compound	space group	method	result
trigonal TiCr2LiSe6	P-3m1, trigonal	r²SCAN+rVV10	dNN(Cr–Se) 2.48 Å; dNN(Ti–Se) 2.56 Å; dNN(Li–Se) 2.69 Å
monoclinic Np2Fr2O7	C2/m, monoclinic	r²SCAN	dNN(Np–O) 1.83 Å; dNN(Fr–O) 3.01 Å
orthorhombic Ga2CoY5	Pbam, orthorhombic	r²SCAN	dNN(Y–Co) 2.75 Å; dNN(Y–Ga) 3.03 Å
monoclinic Hg2BiK3O6	C2/m, monoclinic	r²SCAN	dNN(Bi–O) 2.03 Å; dNN(Hg–O) 2.07 Å; dNN(K–O) 2.63 Å
trigonal Pd2Ni4O9	P-3c1, trigonal	r²SCAN+U	dNN(Ni–O) 1.96 Å; dNN(Pd–O) 2.00 Å
Ta5Se8	C2/m	r²SCAN	dNN(Ta–Se) 2.53 Å
C13H12Cl2N4OS	P-1	r²SCAN+rVV10	dNN(C–S) 1.73 Å
monoclinic ordered PtTe1.5S0.5	C2/m, monoclinic	r²SCAN+rVV10	dNN(Pt–S) 2.43 Å; dNN(Pt–Te) 2.65 Å
triclinic TlC4O2F2	P-1, triclinic	r²SCAN	dNN(C–O) 1.25 Å; dNN(C–F) 1.33 Å; minimum C–C interatomic distance 1.39 Å; dNN(Tl–O) 2.76 Å
rhombohedral Al2Mg7Ba3	R-3m, rhombohedral	r²SCAN	dNN(Mg–Al) 2.93 Å; minimum Mg–Mg interatomic distance 3.20 Å; dNN(Ba–Al) 3.71 Å; dNN(Ba–Mg) 3.76 Å
hexagonal Nb3IrS6	P6322, hexagonal	r²SCAN	dNN(Ir–S) 2.40 Å; dNN(Nb–S) 2.46 Å
monoclinic Al3Ni6Ti	P21/m, monoclinic	r²SCAN	dNN(Ni–Al) 2.40 Å; dNN(Ti–Ni) 2.47 Å; minimum Ni–Ni interatomic distance 2.48 Å
trigonal Pb2BO3Br	P321, trigonal	r²SCAN	dNN(B–O) 1.38 Å; dNN(Pb–O) 2.31 Å; dNN(B–Br) 3.39 Å
monoclinic V3O4F2	C2/m, monoclinic	r²SCAN+U	dNN(V–O) 1.74 Å; dNN(V–F) 2.00 Å
orthorhombic RhCaSb	Pnma, orthorhombic	r²SCAN	dNN(Rh–Sb) 2.66 Å; dNN(Ca–Rh) 3.11 Å
trigonal Cu8Pd3Ca	P3m1, trigonal	r²SCAN	minimum Cu–Cu interatomic distance 2.37 Å; dNN(Pd–Cu) 2.71 Å; dNN(Ca–Cu) 2.85 Å